DFT results

## TaNb2B4 in #71
r²SCAN results
bulk modulus: 291 GPa

## Nb4Ir3Pt in #10
r²SCAN results
bulk modulus: 266 GPa

## Co3Ni5 in #10
EAM (force field) results
bulk modulus: 179 GPa

## LaYPd4Si4 in #123
r²SCAN results
bulk modulus: 135 GPa

## SrPbO3 in #74
r2SCAN+rVV10 results
bulk modulus: 128 GPa

## Ru in #194
r²SCAN results
bulk modulus: 336 GPa
experiment: Ru (hcp, P63/mmc): bulk modulus = 320.8 GPa

## orthorhombic perovskite NaVF3
r2SCAN+U results
bulk modulus: 72 GPa

## BaAc2ThGeS3 in #123
r²SCAN results
bulk modulus: 69 GPa

## Sc6CuGa5 in #65
r²SCAN results
bulk modulus: 86 GPa

## Sr2LuIrO6 in P21/c
r²SCAN results
bulk modulus: 158 GPa

## YCuBN in #129
r²SCAN results
bulk modulus: 170 GPa

## MoPd3 in #139
PET-OMat-S (machine-learned potential) results
bulk modulus: 207 GPa